First-principles data

When V2WBr12 (C2/m) is calculated with r2SCAN+U+rVV10, the distance to the convex hull is 1 meV/atom and the theoretical density is 4.84 g/cm³.
We ran r2SCAN+U on trigonal Eu1 Fr1 Mo2 O8 (P-3m1) and found that its distance to the convex hull is 29 meV/atom, its theoretical density is 4.27 g/cm³ and its formation energy per atom including spin-orbit coupling is -2.360 eV per atom.
When Na2ZnMn2O6 (C2/m) is calculated with r2SCAN+U, the distance to the convex hull is 0.0 meV/atom and the theoretical density is 4.39 g/cm³.
We ran r2SCAN+rVV10 on orthorhombic O4 Pt1 S1 (I222) and found that its distance to the convex hull is 111 meV/atom, its cohesive energy of the solid is 4.33 eV per atom, its theoretical density is 6.06 g/cm³ and its formation energy per atom including spin-orbit coupling is -0.892 eV per atom.
We ran r2SCAN on hexagonal Cl1 F2 Na1 (P6_3/mmc) and found that its distance to the convex hull is 9 meV/atom, its cohesive energy of the solid is 2.77 eV per atom and its theoretical density is 2.39 g/cm³.
When cubic Co1 Cu1 Ga1 Nb1 (F-43m) is calculated with r2SCAN, the distance to the convex hull is 135 meV/atom, the cohesive energy of the solid is 4.63 eV per atom and the theoretical density is 8.90 g/cm³.
We ran r2SCAN+rVV10 on orthorhombic Ge1 Te3 Zr1 (Pnma) and found that its distance to the convex hull is 57 meV/atom, its cohesive energy of the solid is 4.13 eV per atom, its theoretical density is 5.71 g/cm³ and its formation energy per atom including spin-orbit coupling is -0.614 eV per atom.
We ran r2SCAN on rhombohedral Cs1 O12 P3 Zr2 (R-3c) and found that its distance to the convex hull is 0.0 meV/atom, its cohesive energy of the solid is 6.10 eV per atom and its theoretical density is 3.70 g/cm³. Measurements on it find a density of 3.75 g/cm³ (single crystal, X-ray density, X-ray diffraction).
When triclinic Cd1 Mg1 S2 (P1) is calculated with r2SCAN, the distance to the convex hull is 84 meV/atom, the cohesive energy of the solid is 3.33 eV per atom and the theoretical density is 3.60 g/cm³.
When monoclinic Mn1 S6 Sn3 (P2_1/m) is calculated with r2SCAN, the distance to the convex hull is 56 meV/atom, the cohesive energy of the solid is 3.64 eV per atom, the theoretical density is 4.47 g/cm³ and the formation energy per atom including spin-orbit coupling is -0.555 eV per atom.
We ran r2SCAN+rVV10 on rhombohedral Bi2 Na1 S6 U1 (R3) and found that its distance to the convex hull is 52 meV/atom, its cohesive energy of the solid is 4.04 eV per atom, its theoretical density is 5.57 g/cm³ and its formation energy per atom including spin-orbit coupling is -0.911 eV per atom.
We ran r2SCAN+rVV10 on delta-Cd(IO3)2 and found that its distance to the convex hull is 6 meV/atom, its cohesive energy of the solid is 3.02 eV per atom, its theoretical density is 5.51 g/cm³ and its formation energy per atom including spin-orbit coupling is -0.633 eV per atom. When Cd(IO3)2 (phase not stated) is measured, the density is 6.48 g/cm³ (298 K).
We ran r2SCAN+rVV10 on monoclinic Br8 Hg2 Rb2 Sn1 (C2/m) and found that its distance to the convex hull is 83 meV/atom, its cohesive energy of the solid is 2.46 eV per atom, its theoretical density is 5.08 g/cm³ and its formation energy per atom including spin-orbit coupling is -1.032 eV per atom.
When Rb3K3MnBr8 (R-3m) is calculated with r2SCAN+U+rVV10, the distance to the convex hull is 34 meV/atom and the theoretical density is 3.09 g/cm³.
We ran r2SCAN+rVV10 on RbInOSe (Pmc21) and found that its distance to the convex hull is 151 meV/atom, its cohesive energy of the solid is 3.63 eV per atom and its theoretical density is 4.32 g/cm³.
When delafossite CuAlO2 (R-3m) is calculated with r2SCAN, the distance to the convex hull is 0.0 meV/atom, the cohesive energy of the solid is 5.58 eV per atom and the theoretical density is 5.14 g/cm³. Experiment gives it a density of 5.06 g/cm³ (delafossite).